{"compound": "EuTaCrB6", "space_group": "Imm2", "method": "r²SCAN", "unit cell volume [Å³]": 185.4, "number of formula units Z": 2, "volume per atom [Å³]": 10.30}
{"compound": "Mg3SeTe2", "space_group": "#164", "method": "GGA-PBEsol", "unit cell volume [Å³]": 143.2, "number of formula units Z": 1}
{"compound": "TaNb4N5", "space_group": "#187", "method": "HSE", "volume of the conventional unit cell [Å³]": 106.6, "number of formula units Z": 1}
{"compound": "Ba2PdSn3", "space_group": "#69", "method": "r²SCAN", "unit cell volume [Å³]": 1594, "number of atoms in the cell": 48, "volume per atom [Å³]": 33.20}
{"compound": "TaNbS4", "space_group": "Pc", "method": "rev-vdW-DF2", "volume of the conventional unit cell [Å³]": 231.0, "number of formula units Z": 2, "volume per atom [Å³]": 19.25}
{"compound": "Pb3C2Ge", "space_group": "#44", "method": "MACE-MPA-0 (machine-learned potential)", "unit cell volume (12 atoms) [Å³]": 267.9, "volume per atom [Å³]": 22.32}
{"compound": "InTiF4", "space_group": "Pna21", "method": "r2SCAN+U", "volume of the unit cell [Å³]": 371.8, "number of formula units Z": 4, "volume per atom [Å³]": 15.49}
{"compound": "tetragonal HfO2", "method": "GGA-PBE", "cell volume (6 atoms) [Å³]": 66.78}
{"compound": "ScCoSi", "space_group": "#62", "method": "r²SCAN", "cell volume V [Å³]": 174.1, "number of formula units Z": 4, "volume per atom [Å³]": 14.51}
{"compound": "Hg3Zn3SeTe5", "space_group": "#156", "method": "GGA-PBEsol", "unit cell volume (12 atoms) [Å³]": 362.4}
{"compound": "Ba2TiS2Se2", "space_group": "#139", "method": "PET-OMat-S (machine-learned potential)", "volume of the conventional unit cell (14 atoms) [Å³]": 383.2}
{"compound": "SrLaAgS3", "space_group": "#12", "method": "MS-B86bl", "conventional cell volume (Z = 4) [Å³]": 616.6}
{"compound": "BiTi2O5", "space_group": "#11", "method": "r2SCAN+U+rVV10", "unit cell volume (48 atoms) [Å³]": 637.0}
{"compound": "rock-salt ScN", "space_group": "#225", "method": "rSCAN", "volume of the unit cell (Z = 4) [Å³]": 91.34}
{"compound": "ScCu2GaO4", "space_group": "#164", "method": "LDA+U", "unit cell volume [Å³]": 91.86, "number of formula units Z": 1}
{"compound": "RbPbF3", "space_group": "#160", "method": "r²SCAN", "cell volume (hexagonal axes) [Å³]": 324.6, "number of formula units Z": 3, "volume per atom [Å³]": 21.64}